With r2SCAN+rVV10, corrected for spin-orbit coupling, we obtain for Cs2In2(Te4O10)(TeO3)2 (P-1) a ΔEf of -1.43 eV per atom.
With DFT (r2SCAN), we obtain for HfZrSi2O8 (I-4m2) a ΔEf of -3.44 eV per atom.